Calculated properties

Formula	Space group	System	Functional	Result
(100)-oriented Ba2MnUO6 surface	#225	terminated by half a plane of Ba2O2, with MnUO4 beneath	r²SCAN+U	energy of occupied surface states above the valence band maximum 0.46 eV; average surface stress (f_xx + f_yy)/2 (positive in tension) 0.8 N/m
Ag2BeGeSe4	I-4	-	a fit to the RPA's screening (on r²SCAN's bands)	inverse screening length 1.22 Å⁻¹